crystal	space group	theory	result
monoclinic Co6BP	C2, No. 5	r2SCAN meta-GGA	zz component of the B electric-field-gradient tensor in its principal axis system 0.44 ×10²¹ V/m²; B quadrupolar asymmetry parameter ηQ 0.31; magnitude of e²qQ/h at the B site 0.430 MHz; highest nuclear quadrupole resonance frequency of boron 0.219 MHz; zz component of the P electric-field-gradient tensor in its principal axis system -1.96 ×10²¹ V/m²; P quadrupolar asymmetry parameter ηQ 0.82
TiIr4Zn2Ge	P4/mmm	r2SCAN meta-GGA	zz component of the Ti electric-field-gradient tensor in its principal axis system 0.04 ×10²¹ V/m²; zz component of the Ge electric-field-gradient tensor in its principal axis system -0.63 ×10²¹ V/m²; Ge quadrupolar asymmetry parameter ηQ 0.00
orthorhombic Ag2Au4Sn	Cmmm, No. 65	r2SCAN meta-GGA	zz component of the Ag electric-field-gradient tensor in its principal axis system 0.38 ×10²¹ V/m²; zz component of the Sn electric-field-gradient tensor in its principal axis system -3.56 ×10²¹ V/m²; Sn quadrupolar asymmetry parameter ηQ 0.37
orthorhombic La5PdSn2	Pbam, No. 55	r2SCAN meta-GGA	zz component of the Pd electric-field-gradient tensor in its principal axis system 6.34 ×10²¹ V/m²; Pd quadrupolar asymmetry parameter ηQ 0.81; magnitude of e²qQ/h at the Pd site 101 MHz; highest nuclear quadrupole resonance frequency of palladium 27.6 MHz; zz component of the Sn electric-field-gradient tensor in its principal axis system -5.14 ×10²¹ V/m²; Sn quadrupolar asymmetry parameter ηQ 0.82
Y3ZnAl	Cmcm	r2SCAN meta-GGA	zz component of the Al electric-field-gradient tensor in its principal axis system -0.23 ×10²¹ V/m²; magnitude of e²qQ/h at the Al site 0.798 MHz; highest nuclear quadrupole resonance frequency of aluminum 0.229 MHz
monoclinic K5Bi2F12	C2/m, No. 12	r2SCAN meta-GGA	zz component of the Bi electric-field-gradient tensor in its principal axis system 15.6 ×10²¹ V/m²; Bi quadrupolar asymmetry parameter ηQ 0.78; magnitude of e²qQ/h at the Bi site 160 MHz; highest nuclear quadrupole resonance frequency of bismuth 25.2 MHz
TlCaIO6	P-31c	r2SCAN meta-GGA	zz component of the Tl electric-field-gradient tensor in its principal axis system 19.3 ×10²¹ V/m²; Tl quadrupolar asymmetry parameter ηQ 0.00; zz component of the Ca electric-field-gradient tensor in its principal axis system 0.31 ×10²¹ V/m²; Ca quadrupolar asymmetry parameter ηQ 0.00; magnitude of e²qQ/h at the Ca site 0.309 MHz; highest nuclear quadrupole resonance frequency of calcium 0.066 MHz
tetragonal ScNbGa	P4/nmm, No. 129	r2SCAN meta-GGA	zz component of the Sc electric-field-gradient tensor in its principal axis system -1.88 ×10²¹ V/m²; Sc quadrupolar asymmetry parameter ηQ 0.00; magnitude of e²qQ/h at the Sc site 10.0 MHz; highest nuclear quadrupole resonance frequency of scandium 2.14 MHz; zz component of the Nb electric-field-gradient tensor in its principal axis system -3.12 ×10²¹ V/m²; Nb quadrupolar asymmetry parameter ηQ 0.00
monoclinic C8H7KO2S	P2_1/c, No. 14	r2SCAN+rVV10	zz component of the K electric-field-gradient tensor in its principal axis system 1.51 ×10²¹ V/m²; K quadrupolar asymmetry parameter ηQ 0.75; magnitude of e²qQ/h at the K site 2.20 MHz; highest nuclear quadrupole resonance frequency of potassium 1.20 MHz; zz component of the S electric-field-gradient tensor in its principal axis system 17.1 ×10²¹ V/m²; S quadrupolar asymmetry parameter ηQ 0.91
monoclinic NaBaNbS4	P2_1/c, No. 14	r2SCAN+rVV10	zz component of the Na electric-field-gradient tensor in its principal axis system 0.64 ×10²¹ V/m²; Na quadrupolar asymmetry parameter ηQ 0.29; magnitude of e²qQ/h at the Na site 1.62 MHz; highest nuclear quadrupole resonance frequency of sodium 0.821 MHz; zz component of the Ba electric-field-gradient tensor in its principal axis system -5.55 ×10²¹ V/m²; Ba quadrupolar asymmetry parameter ηQ 0.63
Ca5C4S	Cm	r2SCAN meta-GGA	zz component of the S electric-field-gradient tensor in its principal axis system -1.31 ×10²¹ V/m²; S quadrupolar asymmetry parameter ηQ 0.76; magnitude of e²qQ/h at the S site 2.19 MHz; highest nuclear quadrupole resonance frequency of sulfur 1.20 MHz
tetragonal Hf3Fe4Al	P4/mmm, No. 123	r2SCAN meta-GGA	zz component of the Al electric-field-gradient tensor in its principal axis system -0.30 ×10²¹ V/m²; Al quadrupolar asymmetry parameter ηQ 0.00; magnitude of e²qQ/h at the Al site 1.05 MHz; highest nuclear quadrupole resonance frequency of aluminum 0.316 MHz